Calculated properties

Task: estimate the r2SCAN shifted to the HSE06 gap result for Na2CaZrO4 (sodium calcium zirconium oxide) (P2/m).
Answer: photon energy at which the direct absorption coefficient reaches 1 μm⁻¹ 5.89 eV, computed onset energy in excess of the band gap Eg 0.79 eV, photon energy at which the direct absorption coefficient reaches 10 μm⁻¹ 6.20 eV, absorption coefficient at 589 nm from direct transitions 0.00 per μm and ideal solar cell efficiency η (thickness L = 0.5 μm, direct absorption) 0.0 %

Q: What does r2SCAN+U shifted to the HSE06 gap give for Mn3FeCr2P6O24 (P1)?
A: The photon energy at which the direct absorption coefficient reaches 1 μm⁻¹ is 2.82 eV, the computed onset energy in excess of the band gap Eg is 0.07 eV, the photon energy at which the direct absorption coefficient reaches 10 μm⁻¹ is 3.21 eV, the absorption coefficient at 589 nm from direct transitions is 0.00 per μm and the ideal solar cell efficiency η (thickness L = 0.5 μm, direct absorption) is 6.2 %.

Task: estimate the r2SCAN shifted to the HSE06 gap result for beta-zirconium oxyphosphate.
Answer: photon energy at which the direct absorption coefficient reaches 1 μm⁻¹ 6.16 eV, computed onset energy in excess of the band gap Eg 0.14 eV, photon energy at which the direct absorption coefficient reaches 10 μm⁻¹ 6.47 eV, absorption coefficient at 589 nm from direct transitions 0.00 per μm and ideal solar cell efficiency η (thickness L = 0.5 μm, direct absorption) 0.0 %

Q: What does r2SCAN+rVV10 shifted to the HSE06 gap give for CuCl2·2H2O (Pmna)?
A: The photon energy at which the direct absorption coefficient reaches 1 μm⁻¹ is 3.74 eV, the computed onset energy in excess of the band gap Eg is 0.08 eV, the photon energy at which the direct absorption coefficient reaches 10 μm⁻¹ is 3.95 eV, the absorption coefficient at 589 nm from direct transitions is 0.00 per μm and the ideal solar cell efficiency η (thickness L = 0.5 μm, direct absorption) is 0.5 %.

Q: What does r2SCAN+rVV10 shifted to the HSE06 gap give for NaGaBr3 (sodium gallium bromide) (P2_1/m)?
A: The photon energy at which the direct absorption coefficient reaches 1 μm⁻¹ is 4.21 eV, the computed onset energy in excess of the band gap Eg is 0.01 eV, the photon energy at which the direct absorption coefficient reaches 10 μm⁻¹ is 4.40 eV, the absorption coefficient at 589 nm from direct transitions is 0.00 per μm and the ideal solar cell efficiency η (thickness L = 0.5 μm, direct absorption) is 0.0 %.

Task: estimate the r2SCAN+rVV10 shifted to the HSE06 gap result for FrCuMgSe2 (francium copper magnesium selenide) (Cmme).
Answer: photon energy at which the direct absorption coefficient reaches 1 μm⁻¹ 3.48 eV, computed onset energy in excess of the band gap Eg 0.22 eV, photon energy at which the direct absorption coefficient reaches 10 μm⁻¹ 4.24 eV, absorption coefficient at 589 nm from direct transitions 0.00 per μm and ideal solar cell efficiency η (thickness L = 0.5 μm, direct absorption) 1.6 %

Q: What does r2SCAN shifted to the HSE06 gap give for Y3BiO6 (yttrium bismuth oxide) (R-3)?
A: The photon energy at which the direct absorption coefficient reaches 1 μm⁻¹ is 3.87 eV, the computed onset energy in excess of the band gap Eg is 0.02 eV, the photon energy at which the direct absorption coefficient reaches 10 μm⁻¹ is 4.37 eV, the absorption coefficient at 589 nm from direct transitions is 0.00 per μm and the ideal solar cell efficiency η (thickness L = 0.5 μm, direct absorption) is 0.1 %.

Q: What does r2SCAN+rVV10 shifted to the HSE06 gap give for ordered Sn0.25Ge0.75Br2 (R-3m)?
A: The photon energy at which the direct absorption coefficient reaches 1 μm⁻¹ is 3.07 eV, the computed onset energy in excess of the band gap Eg is 0.43 eV, the photon energy at which the direct absorption coefficient reaches 10 μm⁻¹ is 3.78 eV, the absorption coefficient at 589 nm from direct transitions is 0.00 per μm and the ideal solar cell efficiency η (thickness L = 0.5 μm, direct absorption) is 4.5 %.